compound  space group  theory  result
CuFe₂(PO₄)₃  C2/c, no. 15  r2SCAN+U  2p orbital population per O atom (occupied states) 5.1; mean energy of the filled oxygen 2p states measured from the Fermi level -2.99 eV
Ba₂ScAg₃Bi₄  P4̄m2, no. 115  r2SCAN+rVV10  6s orbital population per Bi atom (occupied states) 1.8; mean energy of the filled bismuth 6s states measured from the Fermi level -11.50 eV; 6p orbital population per Bi atom (occupied states) 4.1; mean energy of the filled bismuth 6p states measured from the Fermi level -3.01 eV